Calculations on Ta2Ir2InSb (I-42d) with r²SCAN yield a theoretical least direct gap with spin-orbit coupling of 0.96 eV.
With r2SCAN+U, we obtain for CaFeP2O7 (P-1) a mean Bader basin volume (Ca) of 12.0 Å³, a mean Bader basin volume (Fe) of 11.7 Å³, a mean Bader basin volume (P) of 2.8 Å³ and a mean Bader basin volume (O) of 15.2 Å³.
With r2SCAN + spin-orbit coupling, we obtain for electrons in the conduction band of Ag2S (silver(I) sulfide) (Cmcm) a highest power factor over relaxation time (with a coefficient of at least 100 microvolt per K, 300 K) of 3.9 ×10¹⁰ W/(m K² s) and a highest power factor over relaxation time (with a coefficient of at least 100 microvolt per K, 600 K) of 17 ×10¹⁰ W/(m K² s).
Calculations on LiCmPo2 (R-3m) with r2SCAN+rVV10 shifted to the HSE06 gap yield a refractive index at 589 nm (across c) of 3.94 and a refractive index at 589 nm (along c) of 3.64.